At the r2SCAN+D3(BJ) level, Ir2 V1 Zn1 in #123 shows a conventional cell volume of 53.90 Å³ and a number of atoms in the cell of 4. At the PBEsol level, wurtzite InP shows a conventional cell volume (4 atoms) of 101.5 Å³ and a volume per atom of 25.37 Å³. According to r2SCAN, Cu1 Ge4 Zr2 in #63 has a conventional cell volume (Z = 4) of 482.4 Å³. According to r2SCAN+rVV10, As1 Ca3 Sb1 in #64 has a conventional cell volume (Z = 8) of 1184 Å³. At the PBEsol level, As2 Cs1 Pd2 in #12 shows a conventional cell volume of 256.6 Å³ and a number of atoms in the cell of 10. According to PET-MAD-S 1.6 (machine-learned potential), In4SbAs3 in P-43m has a conventional cell volume of 239.8 Å³, a number of atoms in the cell of 8 and a volume per atom of 29.97 Å³. At the r2SCAN level, GaAl3N4 in Cm shows a conventional cell volume (16 atoms) of 170.4 Å³ and a volume per atom of 10.65 Å³. At the r2SCAN level, Ag1 F6 In1 Zn1 in #163 shows a conventional cell volume of 262.6 Å³ and a number of atoms in the cell of 18. According to optB88-vdW, Br3 Cs2 F3 Pt1 in #42 has a conventional cell volume (36 atoms) of 999.6 Å³ and a volume per atom of 27.77 Å³. According to optB88-vdW, tetragonal CsPb2Br5 in #140 has a conventional cell volume of 1087 Å³ and a number of formula units Z of 4. According to r2SCAN+rVV10, Mn2 S5 Si1 Zn1 in #35 has a conventional cell volume (Z = 16) of 3033 Å³. According to r2SCAN+rVV10, Te4 W1 Zr1 in #12 has a conventional cell volume of 692.9 Å³ and a number of formula units Z of 4.